Simulation summary

triclinic Hg₃GeS₄ [P1] by rVV10 → formation energy -0.25 eV atom⁻¹
Sr2MgPd4Zn3 [P-4m2] by r2SCAN → formation energy -0.60 eV atom⁻¹
rhombohedral Ti₃S₅Se [R3] by BEEF-vdW → formation energy -1.31 eV atom⁻¹
InB4P3As2 [R3m] by r2SCAN (remark: doubtful: it includes the strain energy of another functional's geometry) → formation energy -0.09 eV atom⁻¹
C10H6N2O4S2 [P21/c] by r2SCAN+rVV10 → formation energy -0.26 eV atom⁻¹
orthorhombic CsZnPdF₅ [Imma] by r2SCAN → formation energy -2.31 eV atom⁻¹
hexagonal CaAuP [P6₃/mmc] by rSCAN → formation energy -0.99 eV atom⁻¹
Pb4O2TeSe [Amm2] by PBEsol → formation energy -0.64 eV atom⁻¹
GeS2 [Fd-3m] by MACE-MPA-0 (machine-learned potential) → formation energy -0.19 eV atom⁻¹; vs observed: GeS2 (phase not stated): formation enthalpy -125.4 kJ/mol (298 K)
orthorhombic MgZnO₂ [Pna2₁] by HSE06 → formation energy -2.13 eV atom⁻¹
monoclinic Sc₂TaC₂ [C2/c] by r2SCAN → formation energy -0.72 eV atom⁻¹
PbCrO4 [Pnma] by r2SCAN → formation energy -1.74 eV atom⁻¹; vs observed: PbCrO4 (P21/c): formation enthalpy -225.2 kcal/mol (single crystal, 298 K)